First-principles data

## ScZrH6 [Pm-3], spin-orbit: if heavy
linear response in r2SCAN results
electron-phonon coupling λ: 0.64